Crystal  Symmetry  Method  Remark  Result
ScMgAgAl  F-43m, #216  DFT (r2SCAN)  metallic, and in good metals electrons carry most of the heat  bulk over shear modulus 2.06; longitudinal sound speed 5.27 km/s; transverse sound speed 2.86 km/s; mean sound speed 3.19 km/s; Debye temperature 357 K; minimum lattice thermal conductivity 0.86 W/(m K)
BaYAgS3  P21/m  r2SCAN+rVV10  -  gap slope with pressure -30.6 meV/GPa; calculated gap slope with log volume 1.59 eV; calculated least direct gap slope with log volume 1.11 eV; hydrostatic bulk modulus 51.9 GPa
1T-HfTe2  P-3m1  r2SCAN+D4  -  volume 31 Å³ per atom
LaCo4Ge4  I4/m  DFT (r2SCAN)  -  mean Bader basin volume (La) 22.3 Å³; mean Bader basin volume (Co) 12.2 Å³; mean Bader basin volume (Ge) 17.3 Å³
Li2Tl2SiTe4  Ibam  r2SCAN+rVV10  -  volume 31 Å³ per atom
MoAu<sub>5</sub>  Cmmm, #65  DFT (r2SCAN)  not the ground state  spin polarisation near the Fermi level 8.37 %; largest spin moment on one atom 2.566 μB
Cs<sub>3</sub>Hf<sub>12</sub>N<sub>16</sub>  P-6, #174  r2SCAN+rVV10  -  formation energy -1.7 eV per atom
Pt<sub>2</sub>B  Pnnm, #58  SCAN+rVV10  -  density of states within about 0.2 eV of the Fermi level 0.310 states/eV per atom
a-Al<sub>2</sub>O<sub>3</sub>-La<sub>2</sub>O<sub>3</sub> (molar ratio 50:50)  -  r2SCAN+rVV10  a learned potential made the glass  density 5.029 g/cm³; Young's modulus 100.576 GPa; mean coordination of the cations 5.625; mean bond length 2.226 Å; formation energy -3.502 eV/atom
NiPt<sub>3</sub>O<sub>8</sub>  P-3m1, #164  PBEsol+DMFT  -  largest lasting moment of a d shell in the paramagnet 0.220 μB; largest instantaneous moment of a d shell 1.240 μB
ZnSe<sub>3</sub>O<sub>9</sub>  Cc, #9  DFT (r2SCAN)  -  elastic constant (C44) 12.5 GPa; elastic constant (C55) 11.5 GPa; elastic constant (C66) 8.1 GPa; elastic constant (C15) -9.7 GPa; elastic constant (C25) -1.6 GPa; elastic constant (C35) -12.4 GPa
MgCdPt<sub>2</sub>In<sub>2</sub>  P-4m2, #115  DFT (PBEsol)  -  lowest optical phonon at the zone centre (negative if imaginary) 72.52 cm⁻¹